At the r2SCAN+rVV10 level, Rb<sub>2</sub>Zr<sub>9</sub>N<sub>9</sub> in P4/nmm, #129 shows a unit cell volume of 770.4 Å³, a number of formula units Z of 2 and a volume per atom of 19.26 Å³. According to r²SCAN, LiBaPt in Pnma, #62 has a unit cell volume (12 atoms) of 300.2 Å³.